Calculated properties

Q: What does r2SCAN meta-GGA give for Sn2GeO6 (space group Pbcn)?
A: The conventional cell volume is 393.1 Å³, the number of atoms in the cell is 36 and the volume per atom is 10.92 Å³.

Task: estimate the DFT (PBE) result for Ca4ZnO5 (space group I4/m).
Answer: conventional cell volume 267.4 Å³ and number of atoms in the cell 20

Task: estimate the DFT (PBEsol) result for orthorhombic SnSi₂Ge₃ (space group C222₁).
Answer: conventional cell volume 563.9 Å³ and number of formula units Z 4

Q: What does PET-MAD-S 1.6 (machine-learned potential) give for Cd2ZnHgSe4 (space group Pc)?
A: The conventional cell volume is 438.2 Å³ and the number of atoms in the cell is 16.

Q: What does HSE06 hybrid DFT give for orthorhombic RhLi₃O₄ (space group Cmmm)?
A: The conventional cell volume (16 atoms) is 139.9 Å³ and the volume per atom is 8.742 Å³.

Q: What does r2SCAN+rVV10 give for triclinic C₁₆H₁₈N₂Zn (space group P1̄)?
A: The conventional cell volume (74 atoms) is 692.6 Å³.

Q: What does r2SCAN meta-GGA give for orthorhombic GaRh₃LaB (space group Cmcm)?
A: The conventional cell volume is 409.4 Å³ and the number of atoms in the cell is 24.

Q: What does r2SCAN meta-GGA give for tetragonal Nb₂TiB₂ (space group P4/mbm)?
A: The conventional cell volume (Z = 2) is 122.8 Å³.

Task: estimate the r2SCAN meta-GGA result for Y4O(NO3)(OH)9 (space group P21).
Answer: conventional cell volume 545.9 Å³ and number of atoms in the cell 54

Q: What does r2SCAN meta-GGA give for rhombohedral PrBa₂SbO₆ (space group R3̄)?
A: The conventional cell volume (hexagonal axes) is 474.2 Å³ and the number of formula units Z is 3.

Q: What does r2SCAN meta-GGA give for Y2Ir4CuP3 (space group P-4m2)?
A: The conventional cell volume is 160.1 Å³ and the number of atoms in the cell is 10.

Task: estimate the MS1 result for cubic AgRuP (space group F4̄3m).
Answer: conventional cell volume (Z = 4) 182.2 Å³

Task: estimate the PET-OMat-S (machine-learned potential) result for orthorhombic CrV₂NbN₄ (space group Cmmm).
Answer: conventional cell volume 150.1 Å³ and number of formula units Z 2

Q: What does r2SCAN meta-GGA give for tetragonal Nb₄TaC₅ (space group I4/m)?
A: The conventional cell volume is 224.4 Å³ and the number of formula units Z is 2.

Q: What does r2SCAN meta-GGA give for orthorhombic GaBiO₄ (space group Cmmm)?
A: The conventional cell volume (Z = 2) is 141.0 Å³ and the volume per atom is 11.75 Å³.

Q: What does r2SCAN meta-GGA give for monoclinic SnGaKO₄ (space group P2₁/m)?
A: The conventional cell volume (Z = 2) is 206.9 Å³.

Q: What does r2SCAN meta-GGA give for monoclinic Sn₄Zr₃Sb₂ (space group C2)?
A: The conventional cell volume (Z = 2) is 410.2 Å³ and the volume per atom is 22.79 Å³.

Task: estimate the MACE-MPA-0 (machine-learned potential) result for orthorhombic NiAgRuTa (space group Pmmm).
Answer: conventional cell volume 58.70 Å³ and number of formula units Z 1

Q: What does r2SCAN meta-GGA give for 15R-ZnS?
A: The conventional cell volume (hexagonal axes) is 587.4 Å³, the number of atoms in the cell is 30 and the volume per atom is 19.58 Å³.

Task: estimate the r2SCAN meta-GGA result for tetragonal Ga₃BaSi (space group I4mm).
Answer: conventional cell volume 219.0 Å³, number of atoms in the cell 10 and volume per atom 21.90 Å³

Task: estimate the SevenNet-0 (machine-learned potential) result for Y5Ga (space group P4/mmm).
Answer: conventional cell volume 178.0 Å³ and number of formula units Z 1

Q: What does DFT (PBEsol) give for triclinic RaI₄ (space group P1̄)?
A: The conventional cell volume is 425.4 Å³ and the number of atoms in the cell is 10.

Q: What does r2SCAN meta-GGA give for triclinic VAsO₅ (space group P1)?
A: The conventional cell volume is 450.8 Å³ and the number of formula units Z is 4.

Task: estimate the r2SCAN+D3(BJ)-ATM result for tetragonal CdY₂La (space group P4/mmm).
Answer: conventional cell volume 121.5 Å³ and number of formula units Z 1

Q: What does r2SCAN meta-GGA give for tetragonal HgZn₂MgTe₄ (space group I4̄)?
A: The conventional cell volume is 502.7 Å³, the number of formula units Z is 2 and the volume per atom is 31.42 Å³.

Q: What does LAK give for monoclinic Ca₄P₂IBr (space group P2/m)?
A: The conventional cell volume is 232.4 Å³ and the number of formula units Z is 1.

Task: estimate the HSE06 hybrid DFT result for monoclinic Ag₂KCs₃P₂ (space group Pm).
Answer: conventional cell volume (8 atoms) 273.3 Å³

Task: estimate the GFN1-xTB (tight binding) result for cubic GaP (space group Pa3̄).
Answer: conventional cell volume 335.4 Å³ and number of atoms in the cell 16

Task: estimate the r2SCAN meta-GGA result for Co2Al9 (space group P21/c).
Answer: conventional cell volume 323.2 Å³ and number of formula units Z 2

Task: estimate the DFT (PBE) result for trigonal NbTaC (space group P3m1).
Answer: conventional cell volume 42.12 Å³ and number of atoms in the cell 3

Q: What does DFT (PBEsol) give for rock-salt PbSe (space group Fm3̄m)?
A: The conventional cell volume (8 atoms) is 226.3 Å³.

Q: What does DFT (PBE) give for trigonal Ga₂PAs (space group P3m1)?
A: The conventional cell volume is 89.35 Å³ and the number of formula units Z is 1.